First-principles data

triclinic Mn₅Nb(PO₄)₆ (P1) by r2SCAN+U => field gradient Vzz (Nb) 5.43 ×10²¹ V/m², field gradient's asymmetry (Nb) 0.41, quadrupole coupling size (Nb) 42.0 MHz, highest NQR line (Nb) 6.90 MHz
monoclinic C₂H₃N₃S (P2₁/c) by r2SCAN+rVV10 => field gradient Vzz (S) 16.0 ×10²¹ V/m², field gradient's asymmetry (S) 0.81, quadrupole coupling size (S) 26.9 MHz, highest NQR line (S) 14.8 MHz
triclinic Y₆CrGe₂S₁₄ (P1) by r2SCAN meta-GGA => field gradient Vzz (Cr) -6.12 ×10²¹ V/m², field gradient's asymmetry (Cr) 0.16, quadrupole coupling size (Cr) 22.2 MHz, highest NQR line (Cr) 11.2 MHz
orthorhombic Nb₁₄SnSb (niobium tin antimonide) (Cmmm) by r2SCAN meta-GGA => field gradient Vzz (Sn) -4.92 ×10²¹ V/m², field gradient's asymmetry (Sn) 0.77, field gradient Vzz (Sb) 2.61 ×10²¹ V/m², field gradient's asymmetry (Sb) 0.99, quadrupole coupling size (Sb) 34.2 MHz, highest NQR line (Sb) 9.07 MHz